Simulation summary

* orthorhombic LaRhO3: HSE06 calculated least direct gap 2.13 eV, calculated band gap with spin-orbit coupling 2.12 eV [measured: band gap = 1.6 eV (perovskite, approximate value)]
* K3SmTm2S6 (space group C2/m): HSE06 (remark: 4f levels left out) calculated least direct gap 3.65 eV